{"compound": "Ta4C2N", "space_group": "R-3m", "method": "r2SCAN", "total magnetic moment per formula unit [μB]": 0.00}
{"compound": "FeAg2GeTe4", "space_group": "I-42m, #121", "method": "WC", "remark": "not the ground state", "total magnetic moment per formula unit [μB]": 3.41}
{"compound": "Be3Cd5Mg2S10", "space_group": "I-4, #82", "method": "HSE06", "total magnetic moment per formula unit [μB]": 0.00}
{"compound": "CuAg2SeBr2", "space_group": "Imm2, #44", "method": "r2SCAN", "total magnetic moment per formula unit [μB]": 0.00}
{"compound": "cubic cesium sodium iron chloride", "method": "r2SCAN+rVV10", "remark": "other calculations of this phase find no net moment", "total magnetic moment per formula unit [μB]": 5.0}
{"compound": "Ga2MgSiN4", "space_group": "I-42m, #121", "method": "HSE06", "total magnetic moment per formula unit [μB]": 0.00}
{"compound": "Ca2Y2HfSi3O13", "space_group": "P21/m", "method": "r2SCAN", "total magnetic moment per formula unit [μB]": 0.00}
{"compound": "In2SiS", "space_group": "I-42d, #122", "method": "HSE06", "total magnetic moment per formula unit [μB]": 0.00}
{"compound": "As4Se2S3", "space_group": "P21/m", "method": "r2SCAN+D4", "total magnetic moment per formula unit [μB]": 0.00}
{"compound": "Cs2TeI6", "space_group": "P-3m1", "method": "r2SCAN+rVV10", "total magnetic moment per formula unit [μB]": 0.00}
{"compound": "MgLi2GeTe4", "space_group": "I-4, #82", "method": "r2SCAN+rVV10", "total magnetic moment per formula unit [μB]": 0.00}
{"compound": "EuB2O4", "space_group": "Pccn", "method": "r2SCAN", "remark": "the magnetic order is undecided", "total magnetic moment per formula unit [μB]": 7.0}
{"compound": "Al2Co2FeTi", "space_group": "P-3m1, #164", "method": "r2SCAN", "total magnetic moment per formula unit [μB]": 0.00}
{"compound": "AlMn5Ti3", "space_group": "C2/m, #12", "method": "r2SCAN", "total magnetic moment per formula unit [μB]": 2.9}
{"compound": "V2LuErO8", "space_group": "I-4, #82", "method": "r2SCAN", "remark": "another spin order may be lower", "total magnetic moment per formula unit [μB]": 3.0}
{"compound": "HgCuSeI", "space_group": "Pna21, #33", "method": "HSE06+D3", "total magnetic moment per formula unit [μB]": 0.00}
{"compound": "Sc8VCu2", "space_group": "C2/m", "method": "PBEsol", "remark": "another spin order may be lower", "total magnetic moment per formula unit [μB]": 2.93}
{"compound": "AlTc2Ti3", "space_group": "P-3m1, #164", "method": "r2SCAN", "total magnetic moment per formula unit [μB]": 0.00}
{"compound": "Zn3RhSb3", "space_group": "P-31m, #162", "method": "r2SCAN+rVV10", "total magnetic moment per formula unit [μB]": 0.00}
{"compound": "K2NaUCl6", "space_group": "P21/c", "method": "r2SCAN+U", "total magnetic moment per formula unit [μB]": 3.0}
{"compound": "PbBr2 (lead bromide)", "space_group": "Fm-3m, #225", "method": "r2SCAN+rVV10", "total magnetic moment per formula unit [μB]": 0.00}
{"compound": "CsSc3Ru2Sn", "space_group": "P4/nmm", "method": "r2SCAN", "total magnetic moment per formula unit [μB]": 0.00}
{"compound": "Ag2Rb5F8", "space_group": "Immm, #71", "method": "PBE", "total magnetic moment per formula unit [μB]": 1.00}
{"compound": "K3AlBi2", "space_group": "Ibam", "method": "r2SCAN+rVV10", "total magnetic moment per formula unit [μB]": 0.00}
{"compound": "C14H20CoN10O8", "space_group": "P-1, #2", "method": "r2SCAN+rVV10", "total magnetic moment per formula unit [μB]": 3.00}
{"compound": "BaSr2Tc3O9", "space_group": "P63/mmc", "method": "HSE06", "total magnetic moment per formula unit [μB]": 0.00}
{"compound": "EuH2 (europium(II) hydride)", "space_group": "Fm-3m, #225", "method": "r2SCAN", "remark": "another spin order may be lower", "total magnetic moment per formula unit [μB]": 6.96}
{"compound": "Cd3MnO4", "space_group": "Pm-3m", "method": "r2SCAN", "total magnetic moment per formula unit [μB]": 0.00}
{"compound": "FePO4 (iron phosphate)", "space_group": "Cmcm, #63", "method": "LDA", "remark": "other calculations of this phase find no net moment", "total magnetic moment per formula unit [μB]": 4.59}
{"compound": "CdSeO3 (cadmium selenite)", "space_group": "Pnma, #62", "method": "r2SCAN+rVV10", "total magnetic moment per formula unit [μB]": 0.00}
{"compound": "Ni2MnAs", "space_group": "Fm-3m, #225", "method": "r2SCAN", "total magnetic moment per formula unit [μB]": 4.42}
{"compound": "Mn2SrAs2", "space_group": "P-3m1, #164", "method": "BLYP", "total magnetic moment per formula unit [μB]": 0.00}